{"formula": "CaAgCoAs2", "sg": "I-4m2, tetragonal", "xc": "PBEsol", "remark": "not the ground state", "total spin moment [μB per formula unit]": 0.87}
{"formula": "erbium disilicide", "sg": "I41/amd, tetragonal", "xc": "PBEsol", "remark": "another spin order may be lower", "total spin moment per formula unit [μB]": 2.26}
{"formula": "ScTiPt2", "sg": "Pmma", "xc": "r2SCAN", "total spin moment [μB per formula unit]": 0.00}
{"formula": "RuFeCoGa", "sg": "P4/nmm, tetragonal", "xc": "HSE06", "remark": "another spin order may be lower", "magnetic moment per formula unit [μB]": 5.06}
{"formula": "MnSnSb2", "sg": "I-42d, tetragonal", "xc": "r2SCAN+rVV10", "total magnetic moment [μB/formula unit]": 0.00}
{"formula": "Sr3InP3", "sg": "Pnma", "xc": "r2SCAN", "total magnetic moment [μB per formula unit]": 0.00}
{"formula": "half-Heusler ErNiSb", "sg": "F-43m, cubic", "xc": "PBEsol", "remark": "other calculations of this phase find no net moment", "total spin moment [μB/formula unit]": 2.84}
{"formula": "Eu5SiO4Cl6", "sg": "C2/c, monoclinic", "xc": "r2SCAN", "net magnetic moment [μB per formula unit]": 35.00}